Simulation summary

r²SCAN predicts that Sr2PtTiO6 (P21/c, monoclinic) has a volume of the conventional unit cell of 242.0 Å³ and a number of atoms in the cell of 20.

CHGNet 0.3.0 (machine-learned potential) gives Ta5Se4 (I4/m, tetragonal) a volume of the conventional unit cell (18 atoms) of 353.2 Å³.

r2SCAN+rVV10 gives Sn3TeSe2 (Pnma, orthorhombic) a volume of the conventional unit cell (Z = 4) of 696.0 Å³.

PET-OMat-S+D3(BJ) (machine-learned potential) gives HfPtSi (Pnma, orthorhombic) a volume of the conventional unit cell (12 atoms) of 188.5 Å³.

r²SCAN predicts that La3Mn2Fe3O12 (R3, rhombohedral) has a volume of the conventional unit cell (hexagonal axes) of 691.8 Å³ and a number of atoms in the cell of 60.

GGA-PBEsol predicts that ordered ZrW0.5Mo0.5Cr (C2/m, monoclinic) has a volume of the conventional unit cell of 195.8 Å³, a number of atoms in the cell of 12 and a volume per atom of 16.32 Å³.

r2SCAN+rVV10 gives Nb2GeAs3 (P-4m2, tetragonal) a volume of the conventional unit cell of 103.3 Å³, a number of atoms in the cell of 6 and a volume per atom of 17.22 Å³.

r²SCAN gives tremolite Ca2Mg5Si8O22(OH)2 a volume of the conventional unit cell (82 atoms) of 906.9 Å³ and a volume per atom of 11.06 Å³.

GGA-PBE predicts that Ta2WC3 (P-3m1, trigonal) has a volume of the conventional unit cell of 65.87 Å³ and a number of atoms in the cell of 6.

GGA-PBEsol predicts that Ge7Sn (Amm2, orthorhombic) has a volume of the conventional unit cell of 388.3 Å³, a number of formula units Z of 2 and a volume per atom of 24.27 Å³.

r2SCAN+rVV10 predicts that Fe2NbIn (Fm-3m) has a volume of the conventional unit cell of 241.0 Å³ and a number of atoms in the cell of 16.

GGA-PBE predicts that ordered PbS0.5Se0.25Te0.25 (R3m, rhombohedral) has a volume of the conventional unit cell (hexagonal axes) of 714.3 Å³ and a number of atoms in the cell of 24.